Calculated properties

compound  symmetry  functional  result
AuP₂Sn  C2/m  r²SCAN  hull distance 30 meV/atom; cohesive energy (E_coh) 3.46 eV atom⁻¹; N(E_F) 0.24 per eV per atom; bare electronic specific heat coefficient γ 2.28 mJ/(mol K²); ρ 7.50 g/cm³; formation energy E_f calculated with spin–orbit coupling (SOC) -0.098 eV atom⁻¹
Mg2GeO4  Pnma  r²SCAN  constant-volume heat capacity (Cv, 50 K) 9.8 J/(mol K); constant-volume heat capacity (Cv, 100 K) 39.9 J/(mol K); constant-volume heat capacity (Cv, 200 K) 95.2 J/(mol K); constant-volume heat capacity (Cv, 298 K) 126.0 J/(mol K); constant-volume heat capacity (Cv, 600 K) 158.9 J/(mol K); constant-volume heat capacity (Cv, 1000 K) 168.7 J/(mol K)
AuSn₄ in which Ni and Pb respectively replace 2 of 4 Au and 2 of 16 Sn atoms  -  r²SCAN  volume change vs. the unreacted elements -2.51 %; heat of formation (ΔH_form) -0.0785 eV/atom; energy relative to competing phases 0.030 eV/atom
Hf₇Mo  P4/mmm  PBEsol+DMFT  coefficient of the T-linear term in the electronic heat capacity 32.120 mJ/(mol K²)